First-principles data

r2SCAN run on CdI2-type IrTe2 finished: phonon energy ħω below which 50% of the resistivity ρ(77 K) arises = 8.5 meV
r2SCAN run on cubic Rh3YC [Pm-3m] finished: phonon energy ħω below which 50% of the resistivity ρ(77 K) arises = 15 meV
PBEsol + spin-orbit coupling run on trigonal PtTe2 [P-3m1] finished: phonon energy ħω below which 50% of the resistivity ρ(77 K) arises = 13 meV
r2SCAN run on tetragonal ZnRu2Sc3 [P4/mmm] finished: phonon energy ħω below which 50% of the resistivity ρ(77 K) arises = 12 meV